Q: What does r2SCAN+rVV10 give for Rb2LiDyCl6 (space group P21/c)?
A: The m$_e$* (DOS) is 3.1 m_e, the electron effective density of states (Nc) at 300 K is 1.4e+20 cm^-3, the energy offset of the second conduction band from the first is 0.00 eV, the effective mass of holes is 2.5 m_e, the hole density-of-states effective mass is 7.5 m_e and the effective valence band density of states (300 K) is 5.2e+20 cm^-3.

Task: estimate the r²SCAN result for Li3Mg2PaSe6 (space group C2/m).
Answer: m$_e$* (DOS) 25 m_e, electron effective density of states (Nc) at 300 K 3.1e+21 cm^-3, energy offset of the second conduction band from the first 0.13 eV, effective mass of holes 0.86 m_e, hole density-of-states effective mass 1.7 m_e and effective valence band density of states (300 K) 5.7e+19 cm^-3

Task: estimate the r2SCAN+rVV10 result for NaHg2GaCl4 (space group P1).
Answer: m$_e$* (DOS) 0.80 m_e, electron effective density of states (Nc) at 300 K 1.8e+19 cm^-3, energy offset of the second conduction band from the first 0.71 eV, effective mass of holes 0.66 m_e, hole density-of-states effective mass 2.0 m_e and effective valence band density of states (300 K) 7.1e+19 cm^-3

Task: estimate the r²SCAN result for Cs$_2$LaAcO$_4$ (space group P2/m, No. 10).
Answer: m$_e$* (DOS) 0.61 m_e, electron effective density of states (Nc) at 300 K 1.2e+19 cm^-3, energy offset of the second conduction band from the first 0.15 eV, effective mass of holes 1.3 m_e, hole density-of-states effective mass 2.1 m_e and effective valence band density of states (300 K) 7.5e+19 cm^-3

Task: estimate the r2SCAN+U result for Mn$_3$CrSn$_2$(PO$_4$)$_6$ (space group P1, No. 1).
Answer: m$_e$* (DOS) 6.7 m_e, electron effective density of states (Nc) at 300 K 4.4e+20 cm^-3, energy offset of the next same-spin conduction band 1.21 eV, effective mass of holes 20 m_e, hole density-of-states effective mass 11 m_e and effective valence band density of states (300 K) 9.3e+20 cm^-3

Q: What does r2SCAN+U give for Li$_2$Ni$_2$PdO$_6$ (space group C2/m, No. 12)?
A: The m$_e$* (DOS) is 3.6 m_e, the electron effective density of states (Nc) at 300 K is 1.7e+20 cm^-3, the energy offset of the next same-spin conduction band is 0.35 eV, the effective mass of holes is 3.6 m_e, the hole density-of-states effective mass is 6.5 m_e and the effective valence band density of states (300 K) is 4.2e+20 cm^-3.

Q: What does r²SCAN give for Sr$_7$H$_{12}$Br$_2$ (space group P$\bar{6}$, No. 174)?
A: The m$_e$* (DOS) is 4.1 m_e, the electron effective density of states (Nc) at 300 K is 2.1e+20 cm^-3, the energy offset of the second conduction band from the first is 0.07 eV, the effective mass of holes is 3.4 m_e, the hole density-of-states effective mass is 6.3 m_e and the effective valence band density of states (300 K) is 4e+20 cm^-3.

Q: What does r²SCAN give for CsRhMo2O8 (space group P-3m1)?
A: The m$_e$* (DOS) is 13 m_e, the electron effective density of states (Nc) at 300 K is 1.1e+21 cm^-3, the energy offset of the second conduction band from the first is 0.07 eV, the effective mass of holes is 2.6 m_e, the hole density-of-states effective mass is 7.7 m_e and the effective valence band density of states (300 K) is 5.4e+20 cm^-3.

Q: What does r2SCAN+rVV10 give for C2H8N8O6Sr (space group C2/c)?
A: The m$_e$* (DOS) is 17 m_e, the electron effective density of states (Nc) at 300 K is 1.7e+21 cm^-3, the energy offset of the second conduction band from the first is 0.00 eV, the effective mass of holes is 11 m_e, the hole density-of-states effective mass is 7.2 m_e and the effective valence band density of states (300 K) is 4.9e+20 cm^-3.

Q: What does r2SCAN+rVV10 give for RbAg$_2$BiCl$_6$ (space group R3, No. 146)?
A: The m$_e$* (DOS) is 2.0 m_e, the electron effective density of states (Nc) at 300 K is 7.1e+19 cm^-3, the energy offset of the second conduction band from the first is 0.43 eV, the effective mass of holes is 1.6 m_e, the hole density-of-states effective mass is 6.3 m_e and the effective valence band density of states (300 K) is 3.9e+20 cm^-3.

Task: estimate the r2SCAN+rVV10 result for C16H9NO6 (space group Pc).
Answer: m$_e$* (DOS) 4.5 m_e, electron effective density of states (Nc) at 300 K 2.4e+20 cm^-3, energy offset of the second conduction band from the first 0.00 eV, effective mass of holes 4.1 m_e, hole density-of-states effective mass 3.7 m_e and effective valence band density of states (300 K) 1.8e+20 cm^-3

Task: estimate the r2SCAN+rVV10 result for C$_{17}$H$_{13}$BrClNO (space group P$\bar{1}$, No. 2).
Answer: m$_e$* (DOS) 6.3 m_e, electron effective density of states (Nc) at 300 K 4e+20 cm^-3, energy offset of the second conduction band from the first 0.00 eV, effective mass of holes 6.7 m_e, hole density-of-states effective mass 4.9 m_e and effective valence band density of states (300 K) 2.7e+20 cm^-3